DFT results

ZrNbGaC [P-6m2], P-6m2 order with 0% unlike pairs
functional: SG4
remark: doubtful: it includes the strain energy of another functional's geometry
relative energy vs. the P-6m2 ordering with 33% heteroatomic pairs: 23.96 meV per atom